Simulation summary

KCH3 (P63mc, #186) by r2SCAN => unit cell volume (10 atoms) 125.9 Å³
SrPd3Ge (Imma) by r2SCAN => volume of the unit cell (Z = 4) 416.0 Å³
LiMgGeNbO6 (R3) by PBEsol => unit cell volume (hexagonal axes, Z = 3) 299.7 Å³, volume per atom 9.990 Å³
PrNi2Si3 (P6/mmm, #191) by PBEsol => unit-cell volume (Z = 1) 85.10 Å³, volume per atom 14.18 Å³
Ba9SrTi10O30 (P4, #75) by BLYP (remark: it relaxed far from the starting structure) => unit cell volume 721.0 Å³, number of formula units Z 1
copper(I) perrhenate (Cmcm, #63) by r²SCAN+U => unit cell volume (Z = 4) 336.0 Å³
HfTiRu2O8 (P2/m, #10) by PBEsol => unit cell volume 131.2 Å³, number of formula units Z 1
Y2Co2RhGe (C2/m, #12) by PET-OMat-S (machine-learned potential) => volume of the unit cell 199.1 Å³, number of formula units Z 2
cubic perovskite lead titanate by PET-OMat-S (machine-learned potential) => unit-cell volume (5 atoms) 62.60 Å³
NiAuTe (P4/nmm) by HSE06 => volume of the unit cell 109.7 Å³, number of atoms in the cell 6
CuNi2S3 (R3m, #160) by r2SCAN => cell volume (hexagonal axes) 268.4 Å³, number of atoms in the cell 18, volume per atom 14.91 Å³
In7Si8O16Se7 (P-6, #174) by r²SCAN+rVV10 => volume of the unit cell (76 atoms) 1539 Å³
Sm3O3I2Cl (Cmme) by PBE => unit-cell volume 981.4 Å³, number of formula units Z 4
Ca3Ni20As6 (Fm-3m, #225) by r2SCAN => unit cell volume (Z = 4) 1532 Å³
BaYSnP3 (Pnma, #62) by r²SCAN+rVV10 => unit cell volume 648.5 Å³, number of formula units Z 4, volume per atom 27.02 Å³
Gd4GaSbS9 (Aea2, #41) by LDA => unit-cell volume (Z = 8) 2501 Å³
BiInTe (Pnma, #62) by rev-vdW-DF2 => unit cell volume (Z = 4) 416.8 Å³
Be2CdZnTe4 (I-4, #82) by PBEsol => unit-cell volume 416.7 Å³, number of atoms in the cell 16
ZnInGaTe4 (C2, #5) by PET-OMat-S (machine-learned potential) => unit cell volume (Z = 2) 466.9 Å³, volume per atom 33.35 Å³
SnGe7Si4 (P3m1, #156) by WC => unit-cell volume (Z = 1) 278.4 Å³, volume per atom 23.20 Å³
SrAs (Pbca, #61) by r²SCAN+rVV10 => unit-cell volume (16 atoms) 481.6 Å³, volume per atom 30.10 Å³
Ba3ThSe7 (Imm2, #44) by r²SCAN+rVV10 => cell volume 693.2 Å³, number of atoms in the cell 22, volume per atom 31.51 Å³
Bi2Se2S (R3m) by r²SCAN+rVV10 => cell volume (hexagonal axes) 421.4 Å³, number of formula units Z 3
Zr3Hf2TiPd6 (Cmmm, #65) by r2SCAN => volume of the unit cell 431.7 Å³, number of formula units Z 2
Rh5Cu (P4/mmm, #123) by r²SCAN+SOC => cell volume V (Z = 1) 80.47 Å³
Si3Se4 (C2/m, #12) by PET-OMAD-S (machine-learned potential) => volume of the unit cell 282.2 Å³, number of atoms in the cell 14
tetrataenite (FeNi) by PET-OMat-S (machine-learned potential) => cell volume (2 atoms) 22.39 Å³
LiFeTcI6 (C2, #5) by r2SCAN => unit cell volume 615.2 Å³, number of atoms in the cell 18
NiPt7Si8 (Pm, #6) by r2SCAN => unit-cell volume (Z = 1) 235.2 Å³, volume per atom 14.70 Å³
lanthanum ferrite (Pnma, #62) by PET-OMat-S (machine-learned potential) => unit-cell volume 251.6 Å³, number of atoms in the cell 20
MoRh5 (P-62m) by r2SCAN => unit-cell volume 83.52 Å³, number of formula units Z 1, volume per atom 13.92 Å³
TiIrO4 (P-3m1, #164) by r2SCAN => volume of the conventional unit cell (6 atoms) 82.80 Å³, volume per atom 13.80 Å³